Calculations on monoclinic Rb$_3$Ag$_2$CoF$_9$ [C2/m] with r2SCAN+U yield a Co–F nearest-neighbor distance of 1.92 angstrom, an Ag–F nearest-neighbor distance of 2.19 angstrom and a Rb–F nearest-neighbor distance of 2.95 angstrom.
With r2SCAN+U, we obtain for orthorhombic Mg$_{14}$ZnVO$_{16}$ [Pmmm] a net magnetization of 0.0 μB/atom.
With r2SCAN+U, we obtain for BiFePtO6 [P-31c] a root-mean-square displacement of Bi along one axis at 298 K of 0.059 angstrom, a root-mean-square displacement of Fe along one axis at 298 K of 0.067 angstrom, a root-mean-square displacement of Pt along one axis at 298 K of 0.052 angstrom and a root-mean-square displacement of O along one axis at 298 K of 0.080 angstrom.
With r2SCAN + spin-orbit coupling, we obtain for electron carriers in rhombohedral Sr$_6$YAl(BO$_3$)$_6$ [R$\bar{3}$] a (S²σ/τ)_max at T = 300 K of 2.9 ×10¹⁰ W/(m K² s), a (S²σ/τ)_max at T = 600 K of 7.8 ×10¹⁰ W/(m K² s) and a (S²σ/τ)_max at T = 900 K of 12 ×10¹⁰ W/(m K² s).
Calculations on tetragonal RhPtAl$_2$ [P4/mmm] with DFT (r2SCAN) yield a lowest optical-branch frequency at the BZ center (negative for an imaginary mode) of 92.33 cm^-1.
Calculations on monoclinic Cs$_2$Sc$_2$PaTe$_6$ [C2/m] with hybrid DFT (HSE06) yield a computed electronic band gap of 1.7 eV.
With r2SCAN+U, we obtain for Ni2PtF8 [C2/m] a shear modulus of elasticity of 32.1 GPa, a Young's modulus E of 85.4 GPa, a Poisson's ratio of 0.33, a mass per unit volume of 5.95 g/cm³, a K of 84.8 GPa and an A^U of 1.4.
Calculations on δ-Y$_2$Si$_2$O$_7$ [Pnma] (300 K) with DFT (r2SCAN) yield a 50% thermal conductivity accumulation frequency of 66 cm^-1 and a 90% thermal conductivity accumulation frequency of 150 cm^-1.
Calculations on tetragonal K$_2$C$_2$ [I4$_1$/acd] with DFT (r2SCAN) yield a formation energy of 0.1 eV per atom.
Calculations on Sc5TiCo6 [Cmmm] with DFT (r2SCAN) yield a Drude plasma frequency of 4.34 eV, a √⟨v_F²⟩ of 5.54 ×10⁵ m/s, a figure of merit ρ$_{0λ}$ of 15.1 ×10⁻¹⁶ Ω m², a minimum unscreened plasma frequency of 4.12 eV, an ω$_p$,max of 4.55 eV and a best-axis ρλ of 13.7 ×10⁻¹⁶ Ω m².
Calculations on monoclinic FeC$_2$O$_4$·2H$_2$O with r2SCAN+U+rVV10 yield a n(O 2p) per atom summed over filled states of 4.8 and a centroid of the occupied O 2p PDOS (E$_{VBM}$ = 0) of -5.27 eV.
Calculations on AgNiTe2 [R-3m] with DFT (r2SCAN) yield a Ni–Te nearest-neighbor distance of 2.63 angstrom and an Ag–Te nearest-neighbor distance of 2.99 angstrom.